Simulation summary

Crystal & Functional & CBO (top layer relative to the bottom layer) [eV] \\
\hline
monolayer PbO stacked on monolayer ZrSe3 & r2SCAN+rVV10 with HSE06 band edges & 2.55 \\